Simulation summary

We ran r²SCAN+rVV10 on melt-quenched amorphous Ta19.6Bi12.5O67.8 (remark: a learned potential made the glass) and found that its S$_{vib}$(300 K) is 2.80 k_B per atom and its zero-point vibrational energy is 64.3 meV/atom.
When Ru$_7$Lu$_4$Ge$_6$ in #229 is calculated with r²SCAN, the E_above_hull is 3 meV/atom, the E$_{coh}$ is 5.63 eV per atom, the Fermi-level density of states is 0.67 per eV per atom, the band value of the electronic specific heat coefficient is 26.7 mJ/(mol K²) and the ρ$_{calc}$ is 10.95 g/cm3.
We ran r²SCAN on Sn$_2$CuCa in #63 and found that its E_above_hull is 78 meV/atom, its E$_{coh}$ is 3.46 eV per atom, its Fermi-level density of states is 0.32 per eV per atom, its band value of the electronic specific heat coefficient is 3.00 mJ/(mol K²), its ρ$_{calc}$ is 6.12 g/cm3 and its formation energy per atom including spin-orbit coupling is -0.338 eV per atom.
When the (001) facet of NiPdCo$_3$ in #63 (4.0 Å thin film) is calculated with PBEsol+DMFT, the Sommerfeld coefficient γ is 137.30 mJ/(mol K²).
We ran PBEsol+DMFT at 600 K with a fixed double counting on AlNiV in #63 and found that its proportion of states on the magnetic ions at the poorer edge of the DMFT band gap, defined as 0 if the gap is absent or set by a broad band is 0.00 % and its electronic heat capacity coefficient by DMFT is 7.95 mJ/(mol K²).
We ran r²SCAN+rVV10 on amorphous Ag5Se95 (remark: a learned potential made the glass) and found that its S$_{vib}$(300 K) is 5.45 k_B per atom and its zero-point vibrational energy is 23.2 meV/atom.
When MgGeP$_2$ in #122 is calculated with PBEsol, the orientation-averaged linear thermal expansion coefficient α$_L$(300 K) is 3.011 ×10⁻⁶ K⁻¹, the Grüneisen constant γ at 300 K is 0.374, the heat capacity at constant pressure (300 K) is 87.32 J/(mol K) and the S_298.15 is 105.44 J/(mol K).
When RhGdAsO in #129 is calculated with r²SCAN, the E_above_hull is 0.0 meV/atom, the E$_{coh}$ is 5.89 eV per atom, the Fermi-level density of states is 0.45 per eV per atom, the band value of the electronic specific heat coefficient is 4.28 mJ/(mol K²) and the ρ$_{calc}$ is 8.75 g/cm3.
When Cr$_4$FeCuSe$_8$ in #216 is calculated with r²SCAN, the constant-volume heat capacity at 50 K is 87 J/(mol K), the constant-volume heat capacity at 100 K is 211 J/(mol K), the constant-volume heat capacity at 200 K is 302 J/(mol K), the constant-volume heat capacity at 298 K is 326 J/(mol K), the constant-volume heat capacity at 600 K is 343 J/(mol K) and the constant-volume heat capacity at 1000 K is 347 J/(mol K).
When HgLiCsS$_2$ in #67 is calculated with r²SCAN+rVV10, the 50 K vibrational entropy is 41.5 J/(mol K), the 100 K vibrational entropy is 87.5 J/(mol K), the 200 K vibrational entropy is 152.0 J/(mol K), the 298 K vibrational entropy is 196.5 J/(mol K), the 600 K vibrational entropy is 280.0 J/(mol K) and the 1000 K vibrational entropy is 342.5 J/(mol K).
When YPt7Si2 in I4/mmm is calculated with r²SCAN, the E_above_hull is 0.0 meV/atom, the E$_{coh}$ is 6.24 eV per atom, the Fermi-level density of states is 0.27 per eV per atom, the band value of the electronic specific heat coefficient is 6.3 mJ/(mol K²), the ρ$_{calc}$ is 15.52 g/cm3 and the formation energy per atom including spin-orbit coupling is -0.871 eV per atom.
We ran r²SCAN on melilite-type ZnBa$_2$Ge$_2$OS$_6$ and found that its 50 K vibrational entropy is 46 J/(mol K), its 100 K vibrational entropy is 130 J/(mol K), its 200 K vibrational entropy is 270 J/(mol K), its 298 K vibrational entropy is 371 J/(mol K), its 600 K vibrational entropy is 568 J/(mol K) and its 1000 K vibrational entropy is 716 J/(mol K).
We ran PBEsol+DMFT on AlAuTi$_2$ in #139 (fixed Hf$_2$AuAl cell) and found that its Sommerfeld coefficient γ is 21.848 mJ/(mol K²).
When CaLa3Ir8 in R3m is calculated with r²SCAN, the E_above_hull is 5 meV/atom, the E$_{coh}$ is 6.62 eV per atom, the Fermi-level density of states is 0.82 per eV per atom, the band value of the electronic specific heat coefficient is 23.2 mJ/(mol K²), the ρ$_{calc}$ is 14.7 g/cm3 and the formation energy per atom including spin-orbit coupling is -0.717 eV per atom.
We ran r²SCAN on Ca$_2$LiSiN$_3$ in #14 and found that its constant-volume heat capacity at 50 K is 13.3 J/(mol K), its constant-volume heat capacity at 100 K is 45.5 J/(mol K), its constant-volume heat capacity at 200 K is 97.3 J/(mol K), its constant-volume heat capacity at 298 K is 126.0 J/(mol K), its constant-volume heat capacity at 600 K is 158.9 J/(mol K) and its constant-volume heat capacity at 1000 K is 168.7 J/(mol K).
When SnLaSr$_2$O in #123 is calculated with r²SCAN+rVV10, the E_above_hull is 76 meV/atom, the E$_{coh}$ is 4.55 eV per atom, the Fermi-level density of states is 0.47 per eV per atom, the band value of the electronic specific heat coefficient is 5.50 mJ/(mol K²), the ρ$_{calc}$ is 5.68 g/cm3 and the formation energy per atom including spin-orbit coupling is -1.662 eV per atom.
When AlNiYb in #189 is calculated with r²SCAN, the E_above_hull is 33 meV/atom, the E$_{coh}$ is 3.90 eV per atom, the Fermi-level density of states is 1.10 per eV per atom, the band value of the electronic specific heat coefficient is 7.80 mJ/(mol K²), the ρ$_{calc}$ is 8.18 g/cm3 and the formation energy per atom including spin-orbit coupling is -0.515 eV per atom.
When TaLaBa$_2$O$_6$ in #148 is calculated with r²SCAN, the constant-volume heat capacity at 50 K is 64 J/(mol K), the constant-volume heat capacity at 100 K is 123 J/(mol K), the constant-volume heat capacity at 200 K is 184 J/(mol K), the constant-volume heat capacity at 298 K is 212 J/(mol K), the constant-volume heat capacity at 600 K is 238 J/(mol K) and the constant-volume heat capacity at 1000 K is 245 J/(mol K).
We ran r²SCAN on Co$_3$Er$_2$Si$_5$ in #15 and found that its E_above_hull is 0.0 meV/atom, its Fermi-level density of states is 0.37 per eV per atom, its band value of the electronic specific heat coefficient is 8.8 mJ/(mol K²), its ρ$_{calc}$ is 7.54 g/cm3 and its non-4f contribution to the total magnetic moment is 0.66 μB per formula unit.
We ran r²SCAN on Mn$_4$CrNb$_5$ in #123 and found that its E$_{coh}$ is 4.81 eV per atom, its Fermi-level density of states is 0.42 per eV per atom, its band value of the electronic specific heat coefficient is 10.0 mJ/(mol K²) and its ρ$_{calc}$ is 8.52 g/cm3.
We ran a learned potential, harmonic, at constant volume, without any electrons' part, on a structure that the potential relaxed and DFT didn't on MoAl$_6$InAg$_8$F$_{32}$ in #2 and found that its harmonic vibrational heat capacity at T = 298 K using a machine-learning force field (MLFF) is 979 J/(mol K).
When Pd$_4$Ce$_2$LaGe$_2$Si$_2$ in #71 is calculated with r²SCAN, the E_above_hull is 4 meV/atom, the E$_{coh}$ is 5.10 eV per atom, the Fermi-level density of states is 0.68 per eV per atom, the band value of the electronic specific heat coefficient is 17.7 mJ/(mol K²) and the ρ$_{calc}$ is 7.71 g/cm3.
We ran r²SCAN+rVV10 on a-(SnO$_2$)$_{0.45}$(Al$_2$O$_3$)$_{0.194}$(In$_2$O$_3$)$_{0.186}$(Ga$_2$O$_3$)$_{0.171}$ (remark: a learned potential made the glass) and found that its S$_{vib}$(300 K) is 2.21 k_B per atom and its zero-point vibrational energy is 72.7 meV/atom.
When Al$_2$CuPd$_2$MgY$_3$ in #38 is calculated with r²SCAN, the E_above_hull is 6 meV/atom, the E$_{coh}$ is 4.40 eV per atom, the Fermi-level density of states is 0.63 per eV per atom, the band value of the electronic specific heat coefficient is 13.41 mJ/(mol K²) and the ρ$_{calc}$ is 5.68 g/cm3.
We ran r²SCAN on ZrMn$_2$Na$_3$Se$_6$ in #12 and found that its E_above_hull is 19 meV/atom, its E$_{coh}$ is 3.80 eV per atom, its Fermi-level density of states is 0.25 per eV per atom, its band value of the electronic specific heat coefficient is 7.1 mJ/(mol K²) and its ρ$_{calc}$ is 4.58 g/cm3.
When NbTiC$_2$ in #166 is calculated with PBEsol+DMFT, the Sommerfeld coefficient γ is 3.216 mJ/(mol K²).
When Al$_5$InSb$_6$ in #21 is calculated with PBEsol, the softest optical mode frequency at q = 0 (negative if unstable) is 46.67 1/cm, the orientation-averaged linear thermal expansion coefficient α$_L$(300 K) is 3.962 ×10⁻⁶ K⁻¹, the Grüneisen constant γ at 300 K is 0.486, the heat capacity at constant pressure (300 K) is 276.8 J/(mol K) and the S_298.15 is 420.5 J/(mol K).
When beta-AuTi$_3$ is calculated with PBEsol+DMFT, the Sommerfeld coefficient γ is 10.636 mJ/(mol K²).
We ran r²SCAN on SnGaPtCa in #38 and found that its E_above_hull is 15 meV/atom, its E$_{coh}$ is 4.28 eV per atom, its Fermi-level density of states is 0.29 per eV per atom, its band value of the electronic specific heat coefficient is 2.72 mJ/(mol K²), its ρ$_{calc}$ is 8.44 g/cm3 and its formation energy per atom including spin-orbit coupling is -0.802 eV per atom.
We ran r²SCAN on NbMn2Ni9 in P4/mmm and found that its E_above_hull is 15 meV/atom, its E$_{coh}$ is 4.78 eV per atom, its Fermi-level density of states is 0.52 per eV per atom, its band value of the electronic specific heat coefficient is 14.8 mJ/(mol K²) and its ρ$_{calc}$ is 8.78 g/cm3.
We ran r²SCAN on Rh3TmC in Pm-3m and found that its constant-volume heat capacity at 50 K is 37.5 J/(mol K), its constant-volume heat capacity at 100 K is 76.0 J/(mol K), its constant-volume heat capacity at 200 K is 102.0 J/(mol K), its constant-volume heat capacity at 298 K is 112.0 J/(mol K), its constant-volume heat capacity at 600 K is 121.0 J/(mol K) and its constant-volume heat capacity at 1000 K is 123.5 J/(mol K).
When Pd$_5$Ba$_2$Ge$_4$ in #64 is calculated with r²SCAN, the E_above_hull is 0.0 meV/atom, the E$_{coh}$ is 4.35 eV per atom, the Fermi-level density of states is 0.37 per eV per atom, the band value of the electronic specific heat coefficient is 9.7 mJ/(mol K²) and the ρ$_{calc}$ is 7.84 g/cm3.